First-principles data

compound  theory  remark  result
Rh gate electrode on SiO2  r²SCAN with HSE06 band edges  a learned potential made the glass; doubtful  barrier height Φ_Bp 4.386 eV
amorphous Be0.8Al0.2O1.1 on GaN  r²SCAN with hybrid band edges  a learned potential made the glass  barrier height for holes going from the semiconductor to the insulator 1.823 eV
Tl3Zn gate electrode on SiO2  r²SCAN with HSE06 band edges  a learned potential made the glass; doubtful  barrier height Φ_Bp 5.426 eV
Ta3Zn gate electrode on ZrO2  r²SCAN with HSE06 band edges  a learned potential made the glass; doubtful  barrier height Φ_Bp 3.912 eV
largely disordered CdTi gate electrode on HfO2, with 4.5 O/nm² at the interface  r²SCAN with HSE06 band edges  a learned potential made the glass; doubtful  barrier height Φ_Bp 4.169 eV